Calculated properties

1. tetragonal OsCuBa$_{2}$O$_{6}$ in No. 139: r2SCAN+U energy above the convex hull 10 meV/atom, density of states at the Fermi level 0.58 per eV per atom, γ$_{band}$ 13.6 mJ/(mol K²), ρ$_{calc}$ 7.79 g cm⁻³, formation energy per atom including spin-orbit coupling -2.038 eV per atom
2. trigonal Ir$_{2}$PuCeP$_{2}$ in No. 164: r2SCAN meta-GGA energy above the convex hull 9 meV/atom, cohesive energy of the solid 5.94 eV per atom, density of states at the Fermi level 0.32 per eV per atom, γ$_{band}$ 4.62 mJ/(mol K²), ρ$_{calc}$ 12.05 g cm⁻³, formation energy per atom including spin-orbit coupling -1.248 eV per atom
3. orthorhombic PdYBaS$_{3}$ in No. 63: r2SCAN meta-GGA energy above the convex hull 90 meV/atom, cohesive energy of the solid 5.04 eV per atom, density of states at the Fermi level 0.61 per eV per atom, γ$_{band}$ 8.64 mJ/(mol K²), ρ$_{calc}$ 5.04 g cm⁻³
4. trigonal Bi$_{6}$SnIn$_{2}$Ba$_{3}$ in No. 164: r2SCAN+rVV10 energy above the convex hull 118 meV/atom, cohesive energy of the solid 3.07 eV per atom, density of states at the Fermi level 0.42 per eV per atom, γ$_{band}$ 11.8 mJ/(mol K²), ρ$_{calc}$ 7.63 g cm⁻³, formation energy per atom including spin-orbit coupling -0.516 eV per atom